## monoclinic C1 Si7 (Pm)
DFT-r2SCAN results
cell volume: 138.6 Å³
number of formula units Z: 1

## tetragonal B1 Cu2 Ni1 Sc1 (P4/mmm)
DFT-HSE06 results
unit cell volume: 62.99 Å³
number of atoms in the cell: 5